Simulation summary

* tetragonal MgNiAu2 in I-4m2: r²SCAN (remark: metallic, and in good metals electrons carry most of the heat) bulk over shear modulus 3.06, longitudinal sound speed 3.91 km/s, transverse sound speed 1.87 km/s, mean sound speed 2.10 km/s, Debye temperature 251 K, minimum lattice thermal conductivity 0.69 W/(m K)
* orthorhombic Ca4Al5Si6 in Cmc21: r²SCAN (remark: metallic, and in good metals electrons carry most of the heat) bulk over shear modulus 1.57, longitudinal sound speed 6.81 km/s, transverse sound speed 4.00 km/s, mean sound speed 4.43 km/s, Debye temperature 479 K, minimum lattice thermal conductivity 1.1 W/(m K)
* tetragonal SrCa2AgN in P4/mmm: r²SCAN+rVV10 (remark: metallic, and in good metals electrons carry most of the heat) bulk over shear modulus 1.81, longitudinal sound speed 4.67 km/s, transverse sound speed 2.64 km/s, mean sound speed 2.93 km/s, Debye temperature 301 K, minimum lattice thermal conductivity 0.66 W/(m K)
* monoclinic Ba3H2As4O14 in C2/c: r²SCAN bulk over shear modulus 1.96, longitudinal sound speed 4.04 km/s, transverse sound speed 2.23 km/s, mean sound speed 2.48 km/s, Debye temperature 299 K, minimum lattice thermal conductivity 0.77 W/(m K)